{"compound": "BaSrMg2In6", "space_group": "C222", "system": "-4.5% biaxial strain in the (001) plane", "method": "DFT (LDA)", "D(E) averaged from about 0.2 eV below to about 0.2 eV above E_F [states/eV per atom]": 0.370}
{"compound": "La4Mg3Zn", "space_group": "P4/mmm", "method": "DFT (r2SCAN)", "average Bader charge of La [e]": 0.76, "average Bader charge of Mg [e]": -0.57, "average Bader charge of Zn [e]": -1.32}
{"compound": "AlRhY2", "space_group": "P2_1/m, #11", "method": "DFT (r2SCAN)", "average volume per atom [A^3/atom]": 23.4}
{"compound": "NpNaK2F6", "space_group": "P2_1/c, #14", "method": "r2SCAN+U", "local magnetic moment on Np [μ_B]": 3.43}
{"compound": "BaMgPtAl", "space_group": "R3m", "method": "DFT (r2SCAN)", "unscreened free-electron (Drude) plasma energy [eV]": 4.18, "unscreened plasma energy (minimum over polarisation directions) [eV]": 1.08, "lowest-energy plasmon [eV]": 2.82, "energy width of the transparent range above the plasmon [eV]": 0.00, "localised surface plasmon Q factor (−ε_1/ε_2) for 633 nm light": 0.81, "solar absorptance at zero transmittance [%]": 43}
{"compound": "GeMo2SiSb2", "space_group": "P-4m2, #115", "method": "DFT-PBEsol", "ħω_p (directional average) [eV]": 3.067, "intraband plasma frequency ω_p (E ∥ ab) [eV]": 3.295, "Drude plasma frequency for light polarized along c [eV]": 2.549, "ρ × λ (directional average) [10⁻¹⁶ Ω m²]": 16.12, "in-plane ρ_0 × λ (⊥ c) [10⁻¹⁶ Ω m²]": 13.63, "ρ_0 × λ (∥ c) [10⁻¹⁶ Ω m²]": 25.38}
{"compound": "Y5Lu11O24", "space_group": "C2, #5", "method": "DFT (r2SCAN)", "remark": "signs depend on the cell's orientation", "piezoelectric coefficient d34 [pC/N]": -0.1, "piezoelectric coefficient d36 [pC/N]": 0.1}
{"compound": "Co3Se4 (tricobalt tetraselenide)", "space_group": "Cmmm, #65", "system": "double counting: fixed, bands: r2scan, kelvin: 600", "method": "r2SCAN+DMFT at 600 K with a fixed double counting, paramagnetic", "DMFT gap in the paramagnetic phase [eV]": 0.0, "largest long-lived local moment along one axis in paramagnetic DMFT [μ_B]": 0.66, "highest DMFT-calculated instantaneous local moment along the quantization axis [μ_B]": 1.47}
{"compound": "AuGd3O6", "space_group": "P-1, #2", "method": "r2SCAN shifted to the HSE06 gap", "direct-transition absorption onset at α = 1 × 10⁴ cm⁻¹ [eV]": 3.66, "calculated absorption threshold measured from the band-gap energy [eV]": 0.15, "direct-transition absorption onset at α = 10 × 10⁴ cm⁻¹ [eV]": 4.11, "linear absorption coefficient (direct transitions, 589 nm) [per μm]": 0.00, "ideal solar cell efficiency η (thickness L = 0.5 μm, direct absorption) [%]": 0.7}
{"compound": "Sn3GeTe4", "space_group": "R3m", "method": "HSE06 with spin–orbit coupling", "intrinsic a-axis conductivity per unit relaxation time (σ_a/τ) at T = 300 K [×10¹⁸ per Ω m s]": 0.017, "intrinsic a-axis conductivity per unit relaxation time (σ_a/τ) at T = 600 K [×10¹⁸ per Ω m s]": 0.30, "intrinsic a-axis conductivity per unit relaxation time (σ_a/τ) at T = 900 K [×10¹⁸ per Ω m s]": 1.4, "undoped electrical conductivity over relaxation time along the c axis at 300 K [×10¹⁸ per Ω m s]": 0.039, "undoped electrical conductivity over relaxation time along the c axis at 600 K [×10¹⁸ per Ω m s]": 0.56, "undoped electrical conductivity over relaxation time along the c axis at 900 K [×10¹⁸ per Ω m s]": 1.9}
{"compound": "CaGa2S4 (calcium gallium sulfide)", "space_group": "Fddd, #70", "system": "at 600 K", "method": "DFT (r2SCAN)", "phonon frequency at which cumulative κ_lat reaches 50% of the total [cm-1]": 40, "phonon frequency at which cumulative κ_lat reaches 90% of the total [cm-1]": 91}
{"compound": "W76Al24 metallic glass", "method": "DFT (r2SCAN)", "remark": "a learned potential made the glass; some cells are partly ordered; this method failed its lab check", "thermal conductivity κ at 100 K [W/m-K]": 1.85, "thermal conductivity κ at 150 K [W/m-K]": 2.62, "thermal conductivity κ at 200 K [W/m-K]": 3.36, "thermal conductivity κ at 250 K [W/m-K]": 4.10, "thermal conductivity κ at 400 K [W/m-K]": 6.30, "thermal conductivity κ at 500 K [W/m-K]": 7.78}